r2SCAN meta-GGA gives Ag2Ta4O11 (R-3c) an εs of 75.2. r2SCAN meta-GGA predicts that CaZn3Al4 (P4/mmm, #123) has an electric field gradient Vzz at Ca of 1.72 ×10²¹ V/m², a Ca quadrupolar asymmetry parameter ηQ of 0.00, a Ca quadrupolar coupling constant CQ (absolute value) of 1.70 MHz, a highest-frequency Ca NQR line of 0.364 MHz, an electric field gradient Vzz at Al of -0.25 ×10²¹ V/m² and an Al quadrupolar asymmetry parameter ηQ of 0.52. r2SCAN meta-GGA predicts that ErRh3Si2 (Imma, #74) has a reflectivity (450 nm) of 44 %, a reflectivity (550 nm) of 54 %, a reflectivity (633 nm) of 52 % and a reflectivity (650 nm) of 52 %. r2SCAN meta-GGA gives BeHgGe2P4 (I-4, #82) a density ρ of 5.02 g cm⁻³, an energy relative to competing phases of 39 meV per atom and an atomisation energy per atom of 3.34 eV atom⁻¹. r2SCAN+rVV10 predicts that RbCrGeSe3 (P21/m) has an electric field gradient Vzz at Rb of -4.82 ×10²¹ V/m², a Rb quadrupolar asymmetry parameter ηQ of 0.58, a Rb quadrupolar coupling constant CQ (absolute value) of 15.6 MHz, a highest-frequency Rb NQR line of 8.20 MHz, an electric field gradient Vzz at Cr of 0.57 ×10²¹ V/m² and a Cr quadrupolar asymmetry parameter ηQ of 0.10. r2SCAN meta-GGA gives Ta8Al7 (P42/mnm, #136) a formation energy from the elements of -0.24 eV atom⁻¹. r2SCAN meta-GGA predicts that ScCu4Si2 (P42/mnm, #136) has a resistivity ρ at 300 K of 25.0 μΩ·cm. PET-OMat-S (machine-learned potential) predicts that a neutral vacant Sb site (VSb) (8-fold site) in LaCoSb2 (P4/nmm, #129) (32-atom cell, from the pure elements) has a ΔEf of 1.06 eV. DD-RSH-CAM gives a Be-on-B substitution (BeB) in cristobalite-type boron phosphate (I-4, #82) (remark: further charges may be stable) a (0/-) level relative to the valence band maximum of 3.39 eV and a (0/-) level's depth below the conduction band minimum of 9.04 eV. r2SCAN meta-GGA predicts that BiMg2InO6 (R3, #146) has a maximum Pockels coefficient r_max of 3.49 pm/V, a largest EO figure of merit n³r of 34.0 pm/V and a largest electro-optic n³r normalised to the permittivity along the field of 2.74 pm/V. r2SCAN+U and HSE06 predicts that NiCO4 (P21, #4) has a single-crystal elastic constant C46 of -1.3 GPa. r2SCAN meta-GGA predicts that Hf4Rh5Ir (C2/m, #12) has a reflectivity (450 nm) of 47 %, a reflectivity (550 nm) of 51 %, a reflectivity (633 nm) of 54 % and a reflectivity (650 nm) of 54 %. r2SCAN+rVV10 gives amorphous As18S82 (at.%) (remark: a learned potential made the glass) an electronic contribution to the dielectric constant of 5.20 and a static permittivity εs of 6.22. r2SCAN+rVV10 with HSE06 band edges gives W on Mo's site in WMoSe4 (P-6m2) (in the growth that favours it most) a formation energy with the Fermi level at midgap of 0.03 eV. r2SCAN+rVV10 gives CHAgO2 (Pccn, #56) an average Ag Bader charge of 0.69 e, an average H Bader charge of 0.09 e, an average C Bader charge of 1.69 e and an average O Bader charge of -1.23 e. r2SCAN meta-GGA predicts that NaTlMg2F6 (P4/mmm, #123) has an electric field gradient Vzz at Mg of -0.043 ×10²¹ V/m², a Mg quadrupolar asymmetry parameter ηQ of 0.00, a Mg quadrupolar coupling constant CQ (absolute value) of 0.205 MHz and a highest-frequency Mg NQR line of 0.061 MHz. r2SCAN meta-GGA predicts that Nb2FeNiSn2 (I-42d) has a square root of the c-axis mean-square displacement (MSD) of Nb at 298 K of 0.061 Å, a root-mean-square displacement of niobium perpendicular to the c axis at 298 K of 0.061 Å, a square root of the c-axis mean-square displacement (MSD) of Fe at 298 K of 0.061 Å, a root-mean-square displacement of iron perpendicular to the c axis at 298 K of 0.061 Å, a square root of the c-axis mean-square displacement (MSD) of Ni at 298 K of 0.064 Å and a root-mean-square displacement of nickel perpendicular to the c axis at 298 K of 0.064 Å. r2SCAN+rVV10 gives Cs2RbMgI5 (Immm) an E above hull of 60 meV per atom, an atomisation energy per atom of 2.82 eV atom⁻¹, a density ρ of 3.94 g cm⁻³ and a formation energy with SOC of -1.527 eV atom⁻¹. WC gives Nb3As (Pm-3n, #223) a density of states within about 0.2 eV of the Fermi energy of 0.588 states/eV per atom. HSE06 hybrid DFT predicts that Ba vacancy in BaAg2SnSe4 (I222) has a (0/-) level relative to the valence band maximum of 0.03 eV, a (0/-) level's depth below the conduction band minimum of 0.83 eV, a (-/2-) level relative to the valence band maximum of 0.13 eV and a (-/2-) level's depth below the conduction band minimum of 0.74 eV. HSE06 hybrid DFT gives α-Sm2S3 (Pnma) (no spin) a density ρ of 5.79 g cm⁻³. In the lab, Sm2S3 (type A, Pnma) shows a density of 5.87 g/cm³. GW (G0W0 from r2SCAN) gives Mg6Se5S (C2/m, #12) a computed minimum direct energy gap of 3.79 eV, a spectral weight of the quasiparticle peak at the VBM of 0.79, a CBM quasiparticle weight Z of 0.82, a bandgap calculated with spin–orbit coupling (SOC) of 3.54 eV and a computed direct band gap with SOC of 3.78 eV. r2SCAN+SOC gives CuSi2P3 (Cc) (remark: The undoped crystal's own electrons and holes change the coefficient by 10 μV/K or more up to 10¹⁸ per cm³ at 600 K and up to 10¹⁹ at 900 K, and the second set's often at heavier doping and lower temperature too. Those values, of which some even have their sign reversed, hang on the gap, and on giving electrons and holes the same relaxation time. r2SCAN usually makes a gap too narrow. HSE06 gives these bands a gap of 0.98 eV) a number density of carriers of each sign without doping at room temperature of 1.3e+15 per cm³, a number density of carriers of each sign without doping at 600 K of 5.8e+17 per cm³ and a number density of carriers of each sign without doping at 900 K of 6.1e+18 per cm³. r2SCAN meta-GGA gives Ir3PdGa4 (P4/mmm, #123) a formation energy from the elements of -0.44 eV atom⁻¹.